Calculated properties

[r²SCAN+U] Cd2MnO4 in Pbam, (101) facet: γ_surf = 1.1 J/m^2
[r²SCAN+rVV10 shifted to the HSE06 gap] MnN2S2 in P-1: calculated absorption threshold measured from the band-gap energy = 0.49 eV, direct absorption onset at α = 10 μm⁻¹ = 1.74 eV, maximum theoretical PV efficiency for a 0.5-micrometer-thick absorber (direct absorption only) = 19.5 %